{"formula": "triclinic AgNpO2(SeO3) (silver neptunyl(V) selenite)", "sg": "P-1", "xc": "r2SCAN", "cohesive energy Ec [eV atom⁻¹]": 4.82, "D_calc [g/cc]": 7.04, "SOC-corrected formation energy [eV atom⁻¹]": -1.834}
{"formula": "orthorhombic Sn3V12Ge", "sg": "Pmmm", "xc": "r2SCAN", "cohesive energy Ec [eV atom⁻¹]": 4.53, "D_calc [g/cc]": 7.25, "SOC-corrected formation energy [eV atom⁻¹]": -0.174}
{"formula": "Cs3As2S4", "sg": "C2/c", "xc": "r²SCAN+rVV10", "cohesive energy Ec [eV atom⁻¹]": 3.22, "D_calc [g/cc]": 3.67}
{"formula": "tetragonal Y2La2Ca", "sg": "P4/mbm", "xc": "r2SCAN", "cohesive energy Ec [eV atom⁻¹]": 3.54, "D_calc [g/cc]": 4.46}